Ta5Al3 [I4/mcm]
functional: DFT-PBEsol
formation energy per atom: -0.20 eV atom⁻¹

hexagonal YTa3O6 [P-62m, hexagonal]
functional: DFT-HSE06
theoretical band gap: 2.07 eV

tetragonal Sc5Ni2Te [I4/mcm, tetragonal]
functional: DFT-r2SCAN
reflectivity (450 nm): 44 %
reflectivity (550 nm): 45 %
reflectivity (633 nm): 50 %
reflectivity (650 nm): 51 %

orthorhombic SrB4S7 [Pmn2_1, orthorhombic]
functional: DFT-r2SCAN
formation energy per atom: -0.83 eV atom⁻¹

cubic Nb4Mn8AlSn3 [Pm-3m, cubic], double counting: fixed, bands: r2scan, kelvin: 600
functional: r2SCAN+DMFT at 600 K with a fixed double counting
minimum of the magnetic-ion character at the VBM and at the CBM (DMFT, 0 if gapless or if the gap is set by a wide band): 0.00 %

orthorhombic Li3Ta8Os3Ir5Sn5Ge3 [Pmm2, orthorhombic], (010) surface
functional: DFT-r2SCAN
surface formation energy: 2.26 J/m2

tetragonal praseodymium orthovanadate [I4_1/amd, tetragonal]
functional: DFT-r2SCAN
remark: 4f levels left out
slope of Eg versus pressure: 9.0 meV/GPa
theoretical hydrostatic deformation potential of the gap (dE_g/dlnV): -1.09 eV
theoretical volume deformation potential of the minimum direct band gap: -1.09 eV
bulk modulus (K): 121 GPa

orthorhombic CdZn3SeTe3 [Amm2, orthorhombic], -0.5% biaxial strain parallel to (010)
functional: DFT-PBEsol
remark: doubtful
static dielectric constant ε0: 11.5

stannite copper zinc germanium sulfide [I-42m, tetragonal], electron carriers
functional: HSE06 + spin-orbit coupling
Seebeck coefficient S at T = 300 K and doping concentration 1e+18 cm⁻³: -297 μV K⁻¹
Seebeck coefficient S at T = 300 K and doping concentration 1e+19 cm⁻³: -127 μV K⁻¹
Seebeck coefficient S at T = 300 K and doping concentration 1e+20 cm⁻³: -72 μV K⁻¹

monoclinic La3Y2Ta2O12 [Cm, monoclinic]
functional: WC
remark: doubtful: it includes the strain energy of another functional's geometry
formation energy per atom: -3.43 eV atom⁻¹

galena (PbS) [Fm-3m]
functional: r2SCAN+rVV10
phonon cutoff frequency: 246 cm^-1
highest zone-center longitudinal optical phonon frequency: 225 cm^-1
phonon band centre: 113 cm^-1
Debye temperature ΘD based on the mean phonon frequency ⟨ω⟩: 216 K
widest phononic band gap: 0 cm^-1
E_ZPE: 21.0 meV/atom
expt.: zone-centre LO phonon 223 cm⁻¹ (cubic), Debye temperature 227 K (cubic, single crystal)

BaLaGaS4 [P21/m], electrons
functional: r2SCAN + spin-orbit coupling
Seebeck coefficient S at T = 600 K and doping concentration 1e+18 cm⁻³: -537 μV K⁻¹
Seebeck coefficient S at T = 600 K and doping concentration 1e+19 cm⁻³: -340 μV K⁻¹
Seebeck coefficient S at T = 600 K and doping concentration 1e+20 cm⁻³: -156 μV K⁻¹
Seebeck coefficient S at T = 600 K and doping concentration 1e+21 cm⁻³: -39 μV K⁻¹

tetragonal LiAgGa2Te4 [I-4, tetragonal]
functional: a fit to the RPA's screening (on r2SCAN's bands)
reciprocal screening length: 1.13 Å⁻¹

ilmenite zinc metastannate, point defect V_O
functional: r2SCAN with HSE06 band edges
remark: further charges may be stable
no. of unpaired electrons for defect charge +2: 0.00
no. of unpaired electrons for defect charge +1: 1
no. of unpaired electrons for defect charge 0: 0.00

chalcopyrite LiInTe2 [I-42d]
functional: HSE06, with r2SCAN's spin-orbit correction
theoretical absorber energy bandgap (Eg) in the photodiode: 2.06 eV

Na2ZnInF8 [P2/m]
functional: DFT-r2SCAN
average partial charge on sodium by Bader partitioning: 0.91 e
average partial charge on zinc by Bader partitioning: 1.74 e
average partial charge on indium by Bader partitioning: 2.20 e
average partial charge on fluorine by Bader partitioning: -0.72 e

β-bismuth niobate, (001) surface, terminated by O over Bi, from the bulk band edges
functional: DFT-r2SCAN
surface EA: 3.95 eV

ZnSnO2 [Pbca], wavelength: 589
functional: HSE06 with independent particles
HSE06 absorption coefficient at 589 nm: 0 per μm
HSE06 high-frequency dielectric constant in the independent-particle approximation: 4.33
Abbe number from the HSE06 band structure: 11.3

orthorhombic SrInRuO5 [P2_12_12_1, orthorhombic]
functional: DFT-r2SCAN
cell volume per atom: 12.7 Å^3/atom

monoclinic Mg4SnSe6 [Cc, monoclinic], point defect Mg_Sn
functional: r2SCAN+rVV10 with HSE06 band edges
remark: further charges may be stable
ZPL energy for electron capture by the -1 charge state: 1.11 eV
relaxation energy for electron capture in charge state -1: 0.76 eV
average phonon energy for electron capture in charge state -1: 22 meV
Huang–Rhys factor (lower bound) for electron capture in the -1 charge state: 35.3
classical activation energy for non-radiative electron capture by a centre of charge -1: 0.04 eV

amorphous Cu57Ta37Zr6
functional: DFT-r2SCAN
remark: a learned potential made the glass; the alloy has partly unmixed
electrical resistivity at 300 K from the Kubo-Greenwood formula: 152 micro-ohm cm

monoclinic Fe2TaTe3 [P2_1/m, monoclinic]
functional: r2SCAN+rVV10
electron occupation of the 3d subshell per iron atom: 6.7
band center ε_3d − EF of occupied Fe states: -2.71 eV
electron occupation of the 5d subshell per tantalum atom: 4.2
band center ε_5d − EF of occupied Ta states: -2.78 eV
electron occupation of the 5s subshell per tellurium atom: 1.8
band center ε_5s − EF of occupied Te states: -11.72 eV

trigonal Te(10-10) on monoclinic As2Te3(201)
functional: r2SCAN+rVV10
work of separation (WoS): 0.25 J/m2
minimum interfacial distance: 3.45 Å
interfacial dipole energy: 0.07 eV

monoclinic Zr4Nb2Au3C3 [C2/c, monoclinic]
functional: DFT-r2SCAN
D(EF): 0.57 per eV per atom